Calculated properties

| Compound | Space group | Method | Result |
|---|---|---|---|
| rubidium calcium neptunium oxide (Rb₂CaNpO₄) | P2/m | r2SCAN+U | electron occupation of the 2p subshell per oxygen atom 5.0; mean energy of the filled oxygen 2p states measured from the valence band edge -2.87 eV |
| PdAuTeO₆ | C2/c | DFT (r2SCAN) | electron occupation of the 5p subshell per tellurium atom 1.3; mean energy of the filled tellurium 5p states measured from the valence band edge -6.56 eV; electron occupation of the 2p subshell per oxygen atom 4.9; mean energy of the filled oxygen 2p states measured from the valence band edge -4.05 eV |
| Y-Ag-Au compound Y₃Ag₂Au | P-3m1 | DFT (r2SCAN) | electron occupation of the 4d subshell per yttrium atom 2.1; centre of gravity of the occupied Y 4d states with respect to the Fermi energy -2.15 eV; electron occupation of the 4d subshell per silver atom 9.7; centre of gravity of the occupied Ag 4d states with respect to the Fermi energy -5.27 eV; electron occupation of the 5d subshell per gold atom 9.6; centre of gravity of the occupied Au 5d states with respect to the Fermi energy -5.03 eV |
| Th2CH2 | P-3m1 | DFT (r2SCAN) | electron occupation of the 6d subshell per thorium atom 2.5; electron occupation of the 5f subshell per thorium atom 0.5; centre of gravity of the occupied Th 5f states with respect to the Fermi energy -2.39 eV; electron occupation of the 2p subshell per carbon atom 3.1; centre of gravity of the occupied C 2p states with respect to the Fermi energy -2.18 eV; electron occupation of the 1s subshell per hydrogen atom 1.1 |
| Sr-Mg-In-Al compound SrMgInAl₂ | Imm2 | DFT (r2SCAN) | electron occupation of the 5s subshell per indium atom 1.3; centre of gravity of the occupied In 5s states with respect to the Fermi energy -6.09 eV; electron occupation of the 5p subshell per indium atom 2.9; centre of gravity of the occupied In 5p states with respect to the Fermi energy -2.29 eV; electron occupation of the 3p subshell per aluminum atom 2.7; centre of gravity of the occupied Al 3p states with respect to the Fermi energy -2.59 eV |
| zirconium indium nitride (Zr₇In₃N₂) | Cmmm | DFT (r2SCAN) | electron occupation of the 2p subshell per nitrogen atom 4.0; centre of gravity of the occupied N 2p states with respect to the Fermi energy -5.17 eV |
| barium gallium germanide (Ba₂GaGe) | P2₁/m | DFT (r2SCAN) | electron occupation of the 4s subshell per germanium atom 1.6; centre of gravity of the occupied Ge 4s states with respect to the Fermi energy -7.75 eV; electron occupation of the 4p subshell per germanium atom 3.7; centre of gravity of the occupied Ge 4p states with respect to the Fermi energy -1.58 eV |
| LaRh₆GeAs₃ | P-6m2 | DFT (r2SCAN) | electron occupation of the 4p subshell per arsenic atom 3.3; centre of gravity of the occupied As 4p states with respect to the Fermi energy -4.80 eV |